C4H14F6N8S2Si [P-1] / r²SCAN+rVV10 shifted to the HSE06 gap / static refractive index n(0): 1.69 / optical dielectric constant: 2.84 / optical constant n at 589 nm: 1.72 / optical anisotropy Δn in the long-wavelength limit: 0.327 / double refraction for 589 nm light: 0.368 / νd: 26
Mn₃O₆Sc [No. 2] / Meep, on r²SCAN with the gap of HSE06 / WGP extinction ratio at λ = 193 nm: 40.0 dB / transmittance of the wire-grid polarizer at 193 nm: 26 %